Calculated properties

When LaRh (Pnma) is calculated with GGA-PBEsol, the net magnetic moment is 0.00 μB per formula unit.

We ran r²SCAN on KBH4 (Pm-3n) and found that its net magnetic moment is 0.00 μB per formula unit.

We ran r²SCAN on BaSr2Fe2PbO9 (P-3m1) (remark: another spin order may be lower) and found that its net magnetic moment is 8.00 μB per formula unit.

We ran r²SCANh on FeGa7Al24N32 (Cm) (remark: the magnetic order is undecided) and found that its net magnetic moment is 5.00 μB per formula unit.

We ran r²SCAN+rVV10 on Na2SnGeP2 (Pmc2_1) and found that its net magnetic moment is 0.00 μB per formula unit.

We ran r²SCAN+U on V4NF5 (I41/amd) and found that its net magnetic moment is 0.00 μB per formula unit.

When LiCuGe (Amm2) is calculated with r²SCAN, the net magnetic moment is 0.00 μB per formula unit.

When Zr3ZnO (Imma) is calculated with r²SCAN, the net magnetic moment is 0.00 μB per formula unit.

We ran r²SCAN on Ag7ZnGa7MoTe4S12 (P1) and found that its net magnetic moment is 0.00 μB per formula unit.

We ran r²SCAN+rVV10 on CuNiNb2Se6 (R3m) and found that its net magnetic moment is 0.00 μB per formula unit.

When Cs7KZr4Ti6Ge6O35Te (P1) is calculated with r²SCAN, the net magnetic moment is 0.00 μB per formula unit.

When MnFe7 (Cmmm) is calculated with RPBE (remark: doubtful; another spin order may be lower), the net magnetic moment is 11.63 μB per formula unit.

We ran r²SCAN on VTaSi2 (P-6m2) (remark: doubtful; another spin order may be lower) and found that its net magnetic moment is 0.95 μB per formula unit.

We ran r²SCAN on Ce2Ni2Rh4B (I4/mmm) and found that its net magnetic moment is 0.00 μB per formula unit.

We ran r²SCAN+rVV10 on TlLaCu2O4 (P4/mmm) and found that its net magnetic moment is 0.00 μB per formula unit.

When RbGaC9Te2 (Fmmm) is calculated with r²SCAN, the net magnetic moment is 0.00 μB per formula unit.